First-principles data

1. Zr2OsSi2 (space group C2/m): DFT-LDA electronic density of states near the Fermi level (within about 0.2 eV) 0.454 states/eV per atom
2. TiV5C3 (space group R3): DFT (PBEsol) electronic density of states near the Fermi level (within about 0.2 eV) 0.792 states/eV per atom